Simulation summary

D022 Ni3V (#139) by PET-OMat-S (machine-learned potential) → formation energy from the elements -0.24 eV per atom
Ti2CrCu (P4/mmm) by r²SCAN → unscreened free-carrier plasma energy ħω_p 4.40 eV, lowest volume plasmon energy Ep 15.13 eV, solar absorptance of an opaque sample 46 %, daylight transmittance of a 10 nm film 23 %, energy width ΔE of the hyperbolic window 0.00 eV, absorptive part ε2 of the interband dielectric function averaged from 800 to 2500 nm 23
Fe6LuGe6 (#191) by r²SCAN → net magnetization 0.00 μB per atom
Mo2La3N6 (#139) by r²SCAN → lanthanum 5d occupation number per atom 1.4, DOS-weighted average of E − EF over occupied La 5d states -3.89 eV, lanthanum 4f occupation number per atom 0.2, DOS-weighted average of E − EF over occupied La 4f states -2.80 eV, molybdenum 4d occupation number per atom 4.0, DOS-weighted average of E − EF over occupied Mo 4d states -4.69 eV
BaLa2ZnS5 (I4/mcm), La on Zn's site by r2SCAN with HSE06 band edges → donor level (+/0) above Ev 2.32 eV, donor level (+/0) below Ec 0.02 eV
ZrPtNiZn (I-4m2) by HSEsol → softest optical mode frequency at q = 0 (negative if unstable) 91.25 cm⁻¹
TaNi6In (P63/mmc) by r2SCAN+rVV10 → ρ 11.11 g cm⁻³, cohesive energy of the solid 5.21 eV per atom, D(EF) 0.182 per eV per atom
V2Ni4Pt3 (P-1) by r²SCAN → total spin mag. moment incl. SO coupling 0.83 μB per formula unit
Cu3Sn (021)/MoSe2 (0001) stack by r2SCAN+rVV10 → shortest film–substrate distance 2.54 Å, interfacial dipole shift 0.05 eV
Mn2ZrBC (#63) by r²SCAN → absorptive part ε2 of the interband dielectric function averaged from 800 to 2500 nm 43
amorphous Hf18.8Ti10.3Y5.1O65.8 by r2SCAN+rVV10 (remark: a learned potential made the glass) → mass density 7.28 g cm⁻³
VCrGdO6 (#9) by r2SCAN+U → effective valence band density of states (300 K) 6.5e+20 cm^-3, splitting between the top valence band and the next same-spin band 0.00 eV, ΔE to VB top of opposite spin 1.03 eV
Rb3Lu(BO3)2 (P-3m1) by r²SCAN → avg. Bader vol. (Rb) 24.8 Å^3, avg. Bader vol. (Lu) 12.0 Å^3, avg. Bader vol. (B) 1.7 Å^3, avg. Bader vol. (O) 16.3 Å^3
CoMnFeP3O12 (#6) by r2SCAN+U → net magnetization 0.03 μB per atom
K3GdSi2O7 (P63/mcm) by HSE06 → high-frequency dielectric constant 2.58, index of refraction 1.60, birefringence Δn 0.002, electronic zero-frequency reflectivity R(0) 0.054, αel 16.9 Å³ per formula unit
rhombohedral perovskite AlLaO3, (11-20) surface, terminated by 2 O, with O beneath by r²SCAN → surface formation energy 1.59 J/m²
barite-type PbSO4 by r²SCAN → me* 0.82 m_0
wurtzite CdO (P63mc) by r²SCAN → me* 0.08 m_0; vs experimental value: CdO (Fm-3m): electron mass 0.2 m_e (300 K)
amorphous Si84Sr16 oxynitride with 74% N by r2SCAN+rVV10 (remark: a learned potential made the glass) → mass density 3.18 g cm⁻³
orthorhombic Mn2Ca3O7 (#36), (100) surface, O-terminated, with Ca beneath by r2SCAN+U → Δz of surface O (positive away from the slab center) 0.00 Å
CuFeYSi2 (#119) by r²SCAN → formation energy from the elements -0.58 eV per atom
NiPtCo4 (#191), pressure: 3 GPa by PET-OMat-S (machine-learned potential) → softest optical mode frequency at q = 0 (negative if unstable) 83.73 cm⁻¹
ScCaGe2 (#38) by r²SCAN → absorptive part ε2 of the interband dielectric function averaged from 800 to 2500 nm 17
Rb2VBr2Cl4 (I4/mmm) by r2SCAN+U+rVV10 → hydrostatic pressure coefficient of the energy gap -68.1 meV/GPa, computed volumetric deformation potential of the energy gap 1.24 eV, computed logarithmic volume derivative of the minimum direct bandgap 1.24 eV, normalized volume derivative of the magnetic moment, (V/M)(dM/dV) 0.07, B 18.2 GPa
Mn2Sr3O8 (#166), (01-12) surface, O-terminated, with Sr, O and Mn beneath, from the bulk band edges by HSE06 → E_vac − E_VBM 6.27 eV
AlInAs2 (112) [zincblende (110)] grown on Ge (110), coincidence cell 2 by r2SCAN+rVV10 (remark: not checked against measurements) → barrier height for holes going from AlInAs2 to Ge -0.66 eV, barrier height for electrons going from Ge to AlInAs2 0.10 eV
VGaO4 (#12), Ga-on-vanadium antisite defect by r2SCAN with HSE06 band edges (remark: further charges may be stable) → unpaired electron count at charge 0 2, unpaired electron count at charge -1 1, unpaired electron count at charge -2 0.00
NpAgCl6 (#148) by r2SCAN+rVV10 → magnitude of the spin contribution to the neptunium magnetic moment in the presence of SOC 2.15 μB, total spin mag. moment incl. SO coupling 1.86 μB per formula unit
ZnNiBa (#129) by r2SCAN+rVV10 → closest Ni–Zn contact distance 2.43 Å, closest Ba–Ni contact distance 3.22 Å
Y4PdTeSe2 (P2/m) by r2SCAN+rVV10 → resistivity–mean free path product along the worst axis 33.5 ×10⁻¹⁶ Ω m²
ordered Cs1.5Na0.5ZnF4 (#164) by r²SCAN → hull distance 39 meV per atom, cohesive energy of the solid 3.74 eV per atom, ρ 4.33 g cm⁻³
CsZnP (P-6m2) by PBEsol+D3(BJ)+SOC → me* 0.15 m_0